- C2H4Ba2F2O6S2 (P21/c): r2SCAN+rVV10 single-crystal elastic constant C44 17.6 GPa, single-crystal elastic constant C55 22.0 GPa, single-crystal elastic constant C66 24.5 GPa, single-crystal elastic constant C15 1.6 GPa, single-crystal elastic constant C25 -2.4 GPa, single-crystal elastic constant C35 9.8 GPa
- MgZnSe2 (Pmn21), Mg vacancy: HSE06 (remark: further charges may be stable) E(+2/0) - E_VBM 0.74 eV, E_CBM - E(+2/0) 2.27 eV, E(0/−1) - E_VBM 1.11 eV, E_CBM - E(0/−1) 1.90 eV, E(−1/−2) - E_VBM 1.18 eV, E_CBM - E(−1/−2) 1.83 eV
- hexagonal CuNi3 (P-6m2, #187): r2SCAN compression modulus 195 GPa
- rock salt-type NaCl(110)–Rh(111) interface: r2SCAN+rVV10 with HSE06 band edges n-type Schottky barrier height 2.76 eV
- cubic Al7Ag (Fm-3m, #225): PET-OMat-S (machine-learned potential) mean atomic volume 17 Å³/atom
- HfSn3Zr4P2 (Fmmm): HSE06 (remark: without LO-TO splitting) highest-frequency Γ mode without LO–TO splitting 510 cm-1
- hexagonal AlPt3Y2 (P63/mmc, #194): r2SCAN formation energy -1.3 eV/atom
- BiRhSe (P213), at 600 K: r2SCAN cubic-to-harmonic force ratio in percent at classical thermal displacements 21, Γ_4ph as a percentage of Γ_total for heat-carrying phonons 6, percentage contribution of tunneling to thermal conductivity 2
- hexagonal ReUB3 (P63/mmc, #194), (0001) biaxial strain, ε = +2.4%: HSE06 near-Fermi-level density of states (DOS, window half-width ≈ 0.2 eV) 0.261 states/eV per atom, strain energy Es 25.77 meV atom⁻¹, mean in-plane stress σ∥ (positive = tensile) 14.85 GPa
- trigonal Ga3Sr3Ge2SbO14 (P321, #150), (0001) biaxial strain, ε = +1.5%: GW (G₀W₀@r2SCAN) calculated E_gap 5.5 eV
- Mg3NiO4 (I4/mmm): r2SCAN+U crystal density 4.39 g/cm³, energy relative to the most stable decomposition products -4 meV atom⁻¹
- β-silver monoiodide (P63mc, #186): HSE06 high-frequency dielectric constant ε∞ 4.38, refractive index n 2.09, birefringence 0.015, normal-incidence reflectance below the band gap 0.125, αe 8.76 Å³ per formula unit [measured: electronic permittivity = 4.2 (β (wurtzite)), refractive index = 2.22 (wurtzite), size of the birefringence = 0.01 (iodyrite, single crystal, at 589 nm)]
- monoclinic OsTl2Br4Cl2 (C2/m, #12): r2SCAN+rVV10 electron band mass 5.30 m_0
- monoclinic BiLi5O5 (C2/m, #12): AM05 mh* (harmonic average over directions) 1.282 m_0
- monoclinic AmKO4 (C2/c, #15): r2SCAN shifted to the HSE06 gap n∞ 2.46, high-frequency dielectric constant ε∞ 6.06, index of refraction n for 589 nm light 2.77, long-wavelength Δn 0.371, double refraction for 589 nm light 0.633, direct absorption onset at α = 1 μm⁻¹ 1.43 eV
- monoclinic C3H9Cl3GaOP (Cc, #9): r2SCAN+rVV10 and r2SCAN electron Fröhlich coupling constant 2.78, electron polaron binding energy 77 meV, polaronic electron mass 1.3 m_0, hole Fröhlich parameter αh 7.60, averaged LO-phonon energy ELO 27 meV